formula; space group; system; theory; remark; result
amorphous yttrium zirconium oxide (Zr/(Y+Zr) = 0.49); -; -; r²SCAN with HSE06's shift; a learned potential made the glass; "theoretical Tauc gap 5.16 eV; n (λ = 633 nm) 2.096"
NbOBr3 (niobium oxytribromide); P-421m; temp. 600 K; r²SCAN+rVV10; -; c-axis phonon thermal conductivity k_ph 3.2 W/(m K)
Nb12PdIn3; Pmmm; -; r2SCAN meta-GGA; -; formation energy per atom -0.08 eV/atom
tilasite (CaMg(AsO4)F); -; Mn_{Mg} defect; r²SCAN with HSE06 band edges; -; "(+2/+1) level relative to the valence band maximum 1.80 eV; (+2/+1) level's depth below the conduction band minimum 4.51 eV; (+1/0) level relative to the valence band maximum 3.06 eV; (+1/0) level's depth below the conduction band minimum 3.25 eV"
La4Si2O7S3; I41/amd; -; r2SCAN meta-GGA; -; "m_e* in the ab plane 6.4 mₑ; electron m* (∥ c) 2.7 mₑ"
TiP2O7 (titanium pyrophosphate); P21/c; -; r2SCAN meta-GGA; -; theoretical minimum direct band gap 3.34 eV
Y3InO6; Cmc21; temp. 600 K; r2SCAN meta-GGA; -; "lattice thermal conductivity along the a axis within a single 100 nm grain 1.8 W/(m K); grain-interior phonon thermal conductivity parallel to b at 100 nm grain size 1.5 W/(m K); phonon thermal conductivity in the c direction inside one 100 nm grain 2.1 W/(m K)"
MgIn15Sn4; P4/mmm; -; r2SCAN meta-GGA; -; "absorptive part of the interband relative permittivity at 0.5 eV 199; absorptive part of the interband relative permittivity at 0.75 eV 93; absorptive part of the interband relative permittivity at 1 eV 68; absorptive part of the interband relative permittivity at 1.25 eV 49; absorptive part of the interband relative permittivity at 1.5 eV 33; absorptive part of the interband relative permittivity at 2 eV 18"
C6H6BBrO2; P-1; -; r²SCAN+rVV10; -; "Pugh's ductility index (B/G) 1.96; longitudinal sound velocity 3.21 km s⁻¹; shear wave velocity 1.77 km s⁻¹; Debye-averaged speed of sound 1.97 km s⁻¹; Debye temperature θ_D 265 K; minimum lattice thermal conductivity κ_min 0.77 W/(m K)"
Na4Ce3YS8; R-3m; -; r2SCAN meta-GGA; -; ρ 3.66 g/cm^3
CaVSi4O11; Pna21; -; r²SCAN+U and HSE06; -; "optical dielectric constant 2.29; lattice contribution to the permittivity ε_latt 2.28; refractive index (RI) 1.51; double refraction 0.018; sub-gap reflectivity R 0.042; electronic polarisability 18.7 Å³ per formula unit"
K2LiRhCl6; P-3m1; -; r²SCAN+rVV10; -; "electron density-of-states effective mass 4.1 mₑ; effective conduction band density of states (300 K) 2.1e+20 cm⁻³; CB1–CB2 separation 0.40 eV; effective mass (holes) 3.6 mₑ; density of states effective mass of holes 7.0 mₑ; valence band effective density of states N_v at 300 K 4.6e+20 cm⁻³"